DFT results

At the TM level, Co2NiAg in I4/mmm shows a DOS near E_F (about ±0.4 eV) of 1.047 states/eV per atom, a spin polarisation near the Fermi level of -70.68 % and a largest atomic spin magnetic moment of 1.813 μ_B.